DFT-PBEsol predicts that NbWHf2O8 [Pm] has a unit cell volume of 143.6 Å³, a number of atoms in the cell of 12 and a volume per atom of 11.97 Å³.
SevenNet-l3i5 (machine-learned potential) gives Ta6AuCu [Pm-3, no. 200] a unit cell volume (Z = 1) of 140.5 Å³.
CHGNet 0.3.0 (machine-learned potential) predicts that Heusler TiCo2Sn [Fm-3m, no. 225] has a unit cell volume (Z = 4) of 224.9 Å³.
r2SCAN+rVV10 predicts that CsRbLiAlH6 [F-43m, no. 216] has a unit cell volume of 556.0 Å³ and a number of formula units Z of 4.
DFT-r2SCAN predicts that Th2SiGeO8 [I-4m2, no. 119] has a unit cell volume of 334.6 Å³ and a number of formula units Z of 2.
DFT-r2SCAN gives AgInBi [Immm, no. 71] a unit cell volume of 300.1 Å³, a number of formula units Z of 4 and a volume per atom of 25.01 Å³.
DFT-HSE06 gives BaNb2O6 [Pbam, no. 55] a unit cell volume (Z = 2) of 248.7 Å³.
DFT-PBEsol predicts that HfAsP [P4/nmm, no. 129] has a unit cell volume (Z = 2) of 101.7 Å³.
DFT-r2SCAN predicts that HfCo4Ga3 [P4/mmm, no. 123] has a unit cell volume of 99.02 Å³ and a number of formula units Z of 1.
r2SCAN+U gives Ac2FeAlO6 [P4/mbm] a unit cell volume (Z = 2) of 242.2 Å³.
CHGNet 0.3.0 (machine-learned potential) gives Fe2Co3Pt4 [C2/m, no. 12] a unit cell volume of 238.7 Å³ and a number of atoms in the cell of 18.
DFT-r2SCAN predicts that Ba5Ta4O15 [P-3m1] has a unit cell volume of 345.1 Å³ and a number of atoms in the cell of 24.